[r²SCAN] Ti8N7 in Fm-3m: unit cell volume = 604.2 Å³, number of formula units Z = 4